First-principles data

- KRbCs4Sb2 (P-6m2, No. 187): DFT-r2SCAN unit-cell volume (8 atoms) 418.9 Å³
- SnHgB4C16N16 (P-3m1, No. 164): HSE06+D3 unit-cell volume (38 atoms) 641.4 Å³, volume per atom 16.88 Å³
- SnGaSrH (P3m1, No. 156): DFT-PBE unit-cell volume 90.28 Å³, number of formula units Z 1, volume per atom 22.57 Å³
- Co3Ge5Sb2O20 (Cmm2, No. 35): r2SCAN+U unit-cell volume (60 atoms) 577.8 Å³, volume per atom 9.630 Å³
- Hg3CdSe4 (P-43m, No. 215): PET-MAD-S 1.6 (machine-learned potential) unit-cell volume 236.4 Å³, number of atoms in the cell 8, volume per atom 29.55 Å³
- IrRuCsGeAs (Imm2, No. 44): DFT-r2SCAN unit-cell volume 248.7 Å³, number of formula units Z 2
- In2Sn2Te5 (P-3m1, No. 164): rev-vdW-DF2 (remark: doubtful: two programs disagree under rev-vdW-DF2) unit-cell volume (Z = 1) 285.7 Å³
- Al3Ru4Ta (P4/mmm, No. 123): PET-OMat-S (machine-learned potential) unit-cell volume 113.4 Å³, number of atoms in the cell 8, volume per atom 14.18 Å³